We ran DFT-r2SCAN on the (110) surface of NbCuSi (space group P4/nmm) and found that its specific surface energy is 2.12 J m⁻².
We ran DFT-PBEsol on the (010) surface of V5Ru6Si (space group Cmmm) (19.0 Å film) and found that its specific surface energy is 2.87 J m⁻².